- BaSrCrRuO6 (P63mc): r²SCANh band gap by r2SCANh 1.79 eV, excess of the least direct gap over the band gap by r2SCANh 0.02 eV